Computed values

Dy<sub>2</sub>ErLi<sub>3</sub>S<sub>6</sub> [C2/m] by r²SCAN => effective mass of electrons 0.47 m0